{"formula": "antifluorite Li2O (110) surface", "case": "8.1 Å thick film", "xc": "DFT-r2SCAN", "γ_surf [J/m2]": 1.10}
{"formula": "LuAu3Sc2O6", "sg": "P63/mcm", "case": "(11-20) surface", "xc": "DFT-r2SCAN", "γ_surf [J/m2]": 0.85}
{"formula": "CoCuSn2 (10-10) surface", "sg": "#164", "case": "13.8 Å thick film", "xc": "DFT (LDA)", "remark": "doubtful: it includes the strain energy of another functional's geometry", "γ_surf [J/m2]": 1.47}
{"formula": "IrGe (010) surface", "sg": "#62", "xc": "DFT-PBEsol", "γ_surf [J/m2]": 1.82}
{"formula": "Ti3FeN (110) surface", "sg": "#63", "case": "5.7 Å thick film", "xc": "DFT-r2SCAN", "γ_surf [J/m2]": 2.37}
{"formula": "HfZrCo4B4", "sg": "P4/mmm", "case": "(104) surface, no spin", "xc": "DFT-r2SCAN", "γ_surf [J/m2]": 2.91}
{"formula": "ThFe5 (11-22) surface", "sg": "#191", "xc": "DFT-r2SCAN", "γ_surf [J/m2]": 2.07}
{"formula": "Pd5Au4Ag2", "sg": "P-1", "case": "(100) surface, 9.5 Å film", "xc": "DFT-r2SCAN", "γ_surf [J/m2]": 1.57}
{"formula": "Cs2TiTeS2 (110) surface", "sg": "#63", "xc": "DFT-r2SCAN", "γ_surf [J/m2]": 0.21}
{"formula": "AlV2O4 (110) surface", "sg": "#141", "case": "a half layer of Al termination above V2O4", "xc": "DFT-r2SCAN", "γ_surf [J/m2]": 1.91}
{"formula": "Zr2TaFe8Al", "sg": "R3m", "case": "(01-12) surface", "xc": "DFT-r2SCAN", "γ_surf [J/m2]": 2.49}
{"formula": "HfGeTe", "sg": "P4/nmm", "case": "(001) surface, ending in Te over Hf", "xc": "DFT-r2SCAN", "γ_surf [J/m2]": 0.06}
{"formula": "MnCo5Ga4 (105) surface", "sg": "#123", "xc": "DFT-r2SCAN", "γ_surf [J/m2]": 1.80}
{"formula": "Ca2PBr", "sg": "R-3m", "case": "(10-14) surface", "xc": "r2SCAN+rVV10", "γ_surf [J/m2]": 0.58}
{"formula": "ordered Mg0.5Hg0.5S (001) surface", "sg": "#115", "xc": "r2SCAN+rVV10", "γ_surf [J/m2]": 0.37}
{"formula": "MgAgSb", "sg": "I-4c2", "case": "(100) surface", "xc": "r2SCAN+rVV10", "remark": "may be polar", "γ_surf [J/m2]": 0.79}
{"formula": "Sn5O6 (110) surface", "sg": "#14", "xc": "r2SCAN+rVV10", "γ_surf [J/m2]": 0.70}
{"formula": "Ti4As3 (411) surface", "sg": "#220", "xc": "DFT-r2SCAN", "γ_surf [J/m2]": 1.43}
{"formula": "Ti2CrCo (110) surface", "sg": "#123", "case": "8.4 Å thick film", "xc": "DFT (LDA)", "remark": "doubtful: it includes the strain energy of another functional's geometry", "γ_surf [J/m2]": 2.75}
{"formula": "Hf4C3", "sg": "R-3m", "case": "(11-20) surface, 4.9 Å film", "xc": "DFT (LDA)", "remark": "doubtful: it includes the strain energy of another functional's geometry", "γ_surf [J/m2]": 3.49}
{"formula": "double perovskite Ba2CaTeO6 (111) surface", "xc": "r2SCAN+rVV10", "γ_surf [J/m2]": 1.40}
{"formula": "orthorhombic MgSiN2 (210) surface", "xc": "r2SCAN+rVV10", "remark": "may be polar", "γ_surf [J/m2]": 2.52}
{"formula": "Ta3W2C5", "sg": "Immm", "case": "(010) surface, 4.4 Å film", "xc": "DFT-r2SCAN", "γ_surf [J/m2]": 1.52}
{"formula": "MnInCr4S8 (110) surface", "sg": "#216", "case": "a half layer of S termination above Cr, a half layer of S and MnInCr2S4", "xc": "DFT-r2SCAN", "γ_surf [J/m2]": 0.89}